DFT results

With r²SCAN, we obtain for a neutral C vacancy (site 5 of 5) in Si7C5 (space group Pm) (24-atom cell) a mean density of states in a window of roughly ±0.4 eV centred on EF of 0.177 states/eV per atom.
With r²SCAN, we obtain for hexagonal Nb₄C₂SbP (space group P6̄m2) a shortest Nb–C bond length of 2.20 Å, a shortest Nb–P bond length of 2.58 Å and a shortest Nb–Sb bond length of 2.91 Å.
With r²SCAN, we obtain for rhombohedral Sc₃Co₂Ni₇ (space group R3̄m) a cell volume per atom of 13.0 Å^3/atom.
Calculations on tetragonal Ca₂Rh₃CuSn₄ (space group P4̄m2) with r²SCAN yield a total DOS at the Fermi energy calculated with SOC of 0.55 per eV per atom.
Calculations on triclinic bikitaite (LiAlSi₂O₆·H₂O) with r²SCAN yield an average Bader charge of Li of 0.90 e, an average Bader charge of Al of 2.58 e, an average Bader charge of H of 0.62 e, an average Bader charge of Si of 3.35 e and an average Bader charge of O of -1.63 e.
With r²SCAN, we obtain for Sc2S3 (space group R-3c) (+1.6% biaxial strain in the (11-20) plane) a strain energy of 4.546 meV/atom and a mean biaxial stress (tension positive) of 2.124 GPa.
With r2SCAN+rVV10 with HSE06 band edges, we obtain for monolayer MoS2 on Ir(111) (remark: this method failed a lab check: a barrier's change between two contacts, against spectra) a Schottky barrier height for electrons of 0.741 eV and a Schottky barrier height for holes of 1.337 eV.
Calculations on triclinic V₂Si₂O₇ (space group P1̄) with r2SCAN+U yield an O rms displacement from equilibrium along a, ⟨u_a²⟩^(1/2), at 298 K of 0.084 Å, an rms vibrational amplitude of O in the b direction at 298 K of 0.084 Å and a root-mean-square displacement of oxygen along the c axis at 298 K of 0.088 Å.
Calculations on tetragonal WRh₃ (space group I4/mmm) with SOGGA yield a mean density of states in a window of roughly ±0.2 eV centred on EF of 0.725 states/eV per atom.
Calculations on orthorhombic Li₂SOH₂ (space group Pmn2₁) with N12 yield a mh* (harmonic average over directions) of 0.950 m_e, an isotropic shear modulus μ (Hill approximation) of 16.34 GPa, a Young's modulus E in the Hill approximation of 42.24 GPa, a highest Gamma-point phonon wavenumber of the calculated cell of 3809 cm⁻¹, a Poisson's ratio (Voigt–Reuss–Hill average) of 0.292 and a longitudinal acoustic velocity (polycrystalline average) of 5.819 km/s.
With r²SCAN, we obtain for TlRhF5 (space group C2/c) a mh* along c of 3.6 m_e.
Calculations on the N_S defect in monoclinic Ag₂B₂SeS₃ (space group C2) (Wyckoff position 2b at (0, 0.3, 0.5), most favourable chemical potential limit for the defect) with r2SCAN with HSE06 band edges yield a formation energy (EF = Eg/2) of 1.83 eV.